compound & space group & functional & result \\
\hline
Ba8(BrO3)Br15 & Pm & r²SCAN+rVV10 & conventional cell volume 837.0 Å³; number of atoms in the cell 27; volume per atom 31.00 Å³ \\
MgAl₂Se₂S₂ & No. 5 & DFT (r2SCAN) & cell volume V (Z = 2) 328.6 Å³ \\
InGa₂As₂Sb & No. 8 & hybrid DFT (HSE06) & unit cell volume 644.1 Å³; number of formula units Z 4 \\
YMnFe2Co2 & Imm2 & DFT (r2SCAN) & cell volume 173.0 Å³; number of atoms in the cell 12 \\
Ca₂PtAu & No. 38 & PET-OMAD-S (machine-learned potential) & volume of the unit cell 185.4 Å³; number of atoms in the cell 8; volume per atom 23.17 Å³ \\
Hf5NiSn3 & P63/mcm & DFT (PBE) & volume of the unit cell 369.7 Å³; number of formula units Z 2 \\
MoPt2Se5Te & Cm & r²SCAN+rVV10 & cell volume 417.5 Å³; number of formula units Z 2 \\
Cd₂Sn₂As₂BiSb & No. 5 & DFT-LDA & unit cell volume (Z = 2) 490.2 Å³; volume per atom 30.64 Å³ \\